When TlSbTe2 (R-3m, rhombohedral) is calculated with r2SCAN+rVV10 (remark: may be too low, without LO-TO splitting), the maximum phonon frequency is 158 cm-1.
We ran r²SCAN on La3Zn4In4 (Immm, orthorhombic) and found that its electronic density of states at the Fermi level N(EF) is 0.48 per eV per atom.
We ran HSE on C on S's site next to Re on W's site in 2H-WS2 (P63/mmc) and found that its net spin moment at charge 0 is 1 μ_B and its net spin moment at charge -1 is 0 μ_B.
When negative charge carriers (e⁻) in Sr3Al4O9 (P-1, triclinic) is calculated with r2SCAN+SOC, the 900 K Seebeck coefficient when doped to 1e+18 carriers per cubic centimeter is -531 μV/K, the 900 K Seebeck coefficient when doped to 1e+19 carriers per cubic centimeter is -334 μV/K and the 900 K Seebeck coefficient when doped to 1e+20 carriers per cubic centimeter is -153 μV/K.